Calculated properties

Crystal  Space group  Functional  Result
CaRhAl4  Pmma  r2SCAN  real permittivity ε′ at 633 nm 8.8; ε″(633 nm) 33
Hf4ZnC2As  P-6m2  r2SCAN  real permittivity ε′ at 633 nm 4.1; ε″(633 nm) 8.9
CaZn6Ga2  P4/mmm  r2SCAN  real permittivity ε′ at 633 nm -8.9; ε″(633 nm) 31
Pt5Al2Si  Pbam  r2SCAN  real permittivity ε′ at 633 nm -1.8; ε″(633 nm) 15
Mo2CuGa5  P-4m2  r2SCAN  real permittivity ε′ at 633 nm 21; ε″(633 nm) 17
Ca2RhIr3As4  P-4m2  r2SCAN  real permittivity ε′ at 633 nm -4.9; ε″(633 nm) 15
La2Cu3Al5  Ibam  r2SCAN  real permittivity ε′ at 633 nm 1.6; ε″(633 nm) 18
Ag2Au8In3  C2/m  r2SCAN  real permittivity ε′ at 633 nm -18; ε″(633 nm) 12
cubic Laves phase UAl2  -  r2SCAN  real permittivity ε′ at 633 nm -3.4; ε″(633 nm) 25
Cu5Au  Cmmm  r2SCAN  real permittivity ε′ at 633 nm -10; ε″(633 nm) 9.1
MgNb2Ir2  P4/mbm  r2SCAN  real permittivity ε′ at 633 nm 6.1; ε″(633 nm) 26
Ca2Ir3Si5  C2/c  r2SCAN  real permittivity ε′ at 633 nm 2.2; ε″(633 nm) 16
Ni2IrSn4  C2/m  r2SCAN  real permittivity ε′ at 633 nm 2.6; ε″(633 nm) 21
LaMg7Cu5  Imm2  r2SCAN  real permittivity ε′ at 633 nm -12; ε″(633 nm) 14
BiGeTe3  C2/m  r2SCAN+rVV10  real permittivity ε′ at 633 nm 9.0; ε″(633 nm) 49
RhAuBi6  R-3  r2SCAN+rVV10  real permittivity ε′ at 633 nm -15; ε″(633 nm) 24
InHf4N2S  P-6m2  r2SCAN  real permittivity ε′ at 633 nm 0.90; ε″(633 nm) 20
Co3RuAl4  P4/mmm  r2SCAN  ε″(633 nm) 17
LaScPd2Zn2  P-3m1  r2SCAN  real permittivity ε′ at 633 nm -6.6; ε″(633 nm) 10
SmZn3  Pnma  r2SCAN  real permittivity ε′ at 633 nm -0.07; ε″(633 nm) 22
HfNb3Ga2C2  P3m1  r2SCAN  real permittivity ε′ at 633 nm 6.0; ε″(633 nm) 18
FeAuSn2  P-3m1  r2SCAN  real permittivity ε′ at 633 nm -8.9; ε″(633 nm) 27
Co4Ni4Rh  I4/mmm  r2SCAN  real permittivity ε′ at 633 nm -8.8; ε″(633 nm) 25
MnRu2Ir5  I4/mmm  r2SCAN  real permittivity ε′ at 633 nm -18; ε″(633 nm) 43
CaYRu2Si2  P4mm  r2SCAN  real permittivity ε′ at 633 nm 4.7; ε″(633 nm) 17
LaAgZn2  Pnma  r2SCAN  real permittivity ε′ at 633 nm -5.5; ε″(633 nm) 20
Sc3Pd2Al3  P-62m  r2SCAN  real permittivity ε′ at 633 nm -5.3; ε″(633 nm) 19
V7Co  I4/mmm  r2SCAN  real permittivity ε′ at 633 nm -8.0; ε″(633 nm) 29
Mg15In4Al  P4/mmm  r2SCAN  real permittivity ε′ at 633 nm -28; ε″(633 nm) 16
Ba5Ga5Sn  P-6m2  r2SCAN  real permittivity ε′ at 633 nm 4.7; ε″(633 nm) 21
CaLa2InO  P4/mmm  r2SCAN+rVV10  real permittivity ε′ at 633 nm -1.4; ε″(633 nm) 18
Ta3Ga2C  P4132  r2SCAN  real permittivity ε′ at 633 nm 4.8; ε″(633 nm) 32